DFT results

According to SOGGA, CoPt4Fe3 (I4/mmm) (remark: not the ground state; doubtful: the cells may be in different spin or electronic states, so their differences needn't come from the stated change) has a total magnetic moment per formula unit of 8.48 μB.